First-principles data

Y₂HfN₃ in Immm
functional: r²SCAN
SC gap: 0.086 meV
London penetration length: 44 nm
coherence length ξ: 1600 nm
phonon-enhanced Sommerfeld coefficient: 3.5 mJ/(K² mol of formula units)
spin-summed Fermi-level DOS: 0.17 per eV per atom
plasma energy ħω_p: 5.3 eV